DFT results

- Mg3ZnS4 (Cmmm): PBE+D3 unit-cell volume 275.0 Å³, number of formula units Z 2, volume per atom 17.19 Å³
- PdPt5Ge3 (Amm2): LDA conventional cell volume 268.6 Å³, number of atoms in the cell 18, volume per atom 14.92 Å³
- orthorhombic Th₅SiSe₄ (Immm, orthorhombic): r2SCAN conventional cell volume 531.6 Å³, number of formula units Z 2
- rhombohedral Ca₂NCl (R-3m, rhombohedral): TPSS unit-cell volume (hexagonal axes) 230.8 Å³, number of atoms in the cell 12
- hexagonal MnGa₂Sn₆ (P-62m, hexagonal): PBEsol (remark: not the ground state) cell volume V 201.5 Å³, number of atoms in the cell 9, volume per atom 22.39 Å³
- tetragonal Ba₃SrF₄Cl₄ (I4mm, tetragonal): PBE unit-cell volume (24 atoms) 554.3 Å³, volume per atom 23.10 Å³
- orthorhombic FeSiO₃ (Pbca, orthorhombic): revPBE+D3 (remark: D3 may have made this false; it relaxed far from the starting structure) volume of the unit cell 908.0 Å³, number of formula units Z 16
- cubic Fe₄Si₃Ge (Im-3m, cubic): PBEsol conventional cell volume 168.9 Å³, number of formula units Z 2
- trigonal MgZnO₂ (P3m1, trigonal): MACE-MPA-0+D3(BJ) (machine-learned potential) cell volume V (4 atoms) 47.92 Å³
- RbVTeO6 (P3): r²SCAN+U conventional cell volume (9 atoms) 143.4 Å³
- tetragonal AgHg₂GaSe₄ (I-42m, tetragonal): r²SCAN+rVV10 cell volume 427.0 Å³, number of formula units Z 2
- orthorhombic MnRh₄Ga₃ (Pmmm, orthorhombic): r2SCAN cell volume V (8 atoms) 109.0 Å³
- tetragonal YRh₂Si₂ (I4/mmm, tetragonal): r2SCAN cell volume V (Z = 2) 162.5 Å³
- Rb3IF8 (P63mc): r2SCAN unit cell volume (Z = 2) 434.2 Å³, volume per atom 18.09 Å³
- Ni3Cu5 (Fmmm): PBEsol unit cell volume (Z = 4) 349.4 Å³
- rhombohedral ZrB₈ (R-3m, rhombohedral): r2SCAN cell volume V (hexagonal axes) 878.0 Å³, number of atoms in the cell 108